DFT results

Na2ThSnTe4 in P2/m by r2SCAN+rVV10 → CBM effective mass 0.78 m0
Sn3Br4I2 in P-3m1, No. 164, (0001)-plane biaxial strain: +2%, cell clamped out of plane by DFT-LDA → CBM effective mass 0.55 m0